First-principles data

TiV3O8 in Cc | r2SCAN+U and HSE06 | elastic constant (C46): 4.6 GPa
orthorhombic Ba$_{3}$Pt$_{4}$As$_{4}$ in Immm, orthorhombic | r2SCAN | elastic constant (C44): 41.3 GPa | elastic constant (C55): 26.7 GPa | elastic constant (C66): 29.9 GPa
ZrCuSn in Pnma | r2SCAN | elastic constant (C11): 170 GPa | elastic constant (C12): 104 GPa | elastic constant (C13): 74.7 GPa | elastic constant (C22): 167 GPa | elastic constant (C23): 105 GPa | elastic constant (C33): 194 GPa
TiPdZn6 in Amm2 | r2SCAN | elastic constant (C44): 33.0 GPa | elastic constant (C55): 43.9 GPa | elastic constant (C66): 69.6 GPa
orthorhombic Ir$_{3}$B$_{2}$ in Fdd2, orthorhombic | r2SCAN | elastic constant (C11): 458 GPa | elastic constant (C12): 160 GPa | elastic constant (C13): 216 GPa | elastic constant (C22): 455 GPa | elastic constant (C23): 282 GPa | elastic constant (C33): 443 GPa
tetragonal ThRu$_{4}$B$_{4}$ in I4$_{1}$/acd, tetragonal | r2SCAN | elastic constant (C11): 469 GPa | elastic constant (C12): 146 GPa | elastic constant (C13): 173 GPa | elastic constant (C33): 460 GPa | elastic constant (C44): 147 GPa | elastic constant (C66): 115 GPa
monoclinic Ca$_{2}$Rh in C2/m, monoclinic | r2SCAN | elastic constant (C46): -7.3 GPa
cubic TiFeRhAl in F$\bar{4}$3m, cubic | r2SCAN | elastic constant (C11): 395 GPa | elastic constant (C12): 121 GPa | elastic constant (C44): 133 GPa
monoclinic YWN$_{3}$ in C2/c, monoclinic | r2SCAN | elastic constant (C46): 2.4 GPa
monoclinic Pd$_{2}$Cu$_{2}$Au in C2/m, monoclinic | r2SCAN | elastic constant (C11): 220 GPa | elastic constant (C12): 161 GPa | elastic constant (C13): 118 GPa | elastic constant (C22): 212 GPa | elastic constant (C23): 138 GPa | elastic constant (C33): 254 GPa
orthorhombic Pd$_{3}$Au$_{3}$In$_{2}$ in Pmmm, orthorhombic | r2SCAN | elastic constant (C44): 46.7 GPa | elastic constant (C55): 37.6 GPa | elastic constant (C66): 43.5 GPa
trigonal BaBi$_{2}$O$_{6}$ in P$\bar{3}$1m, trigonal | r2SCAN | elastic constant (C11): 161 GPa | elastic constant (C12): 87.0 GPa | elastic constant (C13): 44.4 GPa | elastic constant (C33): 81.6 GPa | elastic constant (C44): 29.9 GPa | elastic constant (C15): 12.4 GPa
monoclinic Cu$_{2}$Al$_{2}$SeS$_{3}$ in C2, monoclinic | r2SCAN | elastic constant (C11): 134 GPa | elastic constant (C12): 69.6 GPa | elastic constant (C13): 51.7 GPa | elastic constant (C22): 114 GPa | elastic constant (C23): 67.0 GPa | elastic constant (C33): 132 GPa
cubic Y$_{12}$Fe$_{6}$In in Im$\bar{3}$, cubic | r2SCAN | elastic constant (C11): 87.4 GPa | elastic constant (C12): 37.0 GPa | elastic constant (C44): 31.3 GPa
monoclinic Fe$_{2}$Sb$_{3}$Te in Pm, monoclinic | r2SCAN | elastic constant (C11): 163 GPa | elastic constant (C12): 67.1 GPa | elastic constant (C13): 37.7 GPa | elastic constant (C22): 71.7 GPa | elastic constant (C23): 18.4 GPa | elastic constant (C33): 207 GPa
rhombohedral Sr$_{2}$Pd$_{6}$AlP in R$\bar{3}$m, rhombohedral | r2SCAN | elastic constant (C11): 142 GPa | elastic constant (C12): 68.6 GPa | elastic constant (C13): 81.0 GPa | elastic constant (C33): 108 GPa | elastic constant (C44): 22.5 GPa | elastic constant (C14): -11.0 GPa
W2Al3Ge in P1 | r2SCAN | elastic constant (C24): 1.8 GPa | elastic constant (C25): -7.8 GPa | elastic constant (C26): 0.8 GPa | elastic constant (C34): -4.8 GPa | elastic constant (C35): -0.5 GPa | elastic constant (C36): 2.0 GPa
hexagonal LaNi$_{3}$PtB in P6/mmm, hexagonal | r2SCAN | elastic constant (C11): 263 GPa | elastic constant (C12): 130 GPa | elastic constant (C13): 104 GPa | elastic constant (C33): 298 GPa | elastic constant (C44): 58.2 GPa
monoclinic Y$_{3}$Al$_{2}$Ge$_{4}$ in C2/m, monoclinic | r2SCAN | elastic constant (C11): 144 GPa | elastic constant (C12): 41.2 GPa | elastic constant (C13): 43.9 GPa | elastic constant (C22): 135 GPa | elastic constant (C23): 69.1 GPa | elastic constant (C33): 127 GPa
triclinic C$_{12}$H$_{18}$N$_{8}$O$_{6}$ in P$\bar{1}$, triclinic | r2SCAN+rVV10 | elastic constant (C24): 0.5 GPa | elastic constant (C25): -0.6 GPa | elastic constant (C26): -5.9 GPa | elastic constant (C34): 0.5 GPa | elastic constant (C35): 6.9 GPa | elastic constant (C36): -1.0 GPa
triclinic C$_{14}$H$_{26}$N$_{4}$ in P$\bar{1}$, triclinic | r2SCAN+rVV10 | elastic constant (C45): -2.0 GPa | elastic constant (C46): -0.5 GPa | elastic constant (C56): -1.1 GPa
tetragonal Zr$_{4}$PdSi in P4/mcc, tetragonal | r2SCAN | elastic constant (C11): 207 GPa | elastic constant (C12): 101 GPa | elastic constant (C13): 81.7 GPa | elastic constant (C33): 224 GPa | elastic constant (C44): 53.6 GPa | elastic constant (C66): 37.1 GPa
Sr2FeCrO6 in P1 | r2SCAN+U | elastic constant (C11): 279 GPa | elastic constant (C12): 91.7 GPa | elastic constant (C13): 111 GPa | elastic constant (C22): 290 GPa | elastic constant (C23): 107 GPa | elastic constant (C33): 178 GPa
orthorhombic CuInHfS$_{4}$ in Imma, orthorhombic | r2SCAN | elastic constant (C11): 151 GPa | elastic constant (C12): 44.8 GPa | elastic constant (C13): 58.3 GPa | elastic constant (C22): 137 GPa | elastic constant (C23): 68.3 GPa | elastic constant (C33): 113 GPa
NdNi2In in Pmma | r2SCAN | elastic constant (C44): 45.4 GPa | elastic constant (C55): 11.6 GPa | elastic constant (C66): 74.2 GPa
orthorhombic Ba$_{2}$Pt$_{2}$In in Immm, orthorhombic | r2SCAN | elastic constant (C11): 103 GPa | elastic constant (C12): 54.6 GPa | elastic constant (C13): 49.2 GPa | elastic constant (C22): 87.1 GPa | elastic constant (C23): 35.4 GPa | elastic constant (C33): 71.9 GPa
LiIn(IO3)4 in P-1 | r2SCAN+rVV10 | elastic constant (C45): 1.4 GPa | elastic constant (C46): 0.4 GPa | elastic constant (C56): 10.4 GPa
orthorhombic antimony sulfoiodide in Pnma, orthorhombic | r2SCAN+rVV10 (remark: elastically unstable) | elastic constant (C44): -1.1 GPa | elastic constant (C55): -0.6 GPa | elastic constant (C66): 11.8 GPa
ScZrRh in Cmcm | r2SCAN | elastic constant (C11): 146 GPa | elastic constant (C12): 98.8 GPa | elastic constant (C13): 59.1 GPa | elastic constant (C22): 187 GPa | elastic constant (C23): 69.0 GPa | elastic constant (C33): 179 GPa
tetragonal tin monoxide in I4/m, tetragonal | r2SCAN+rVV10 (remark: elastically unstable) | elastic constant (C16): -1.4 GPa
monoclinic Ni$_{2}$V$_{4}$O$_{9}$ in Cc, monoclinic | r2SCAN+U | elastic constant (C46): 3.1 GPa
In3AsTe3 in Cm | r2SCAN+rVV10 | elastic constant (C44): 21.4 GPa | elastic constant (C55): 17.5 GPa | elastic constant (C66): 11.3 GPa | elastic constant (C15): -1.1 GPa | elastic constant (C25): 4.2 GPa | elastic constant (C35): -8.3 GPa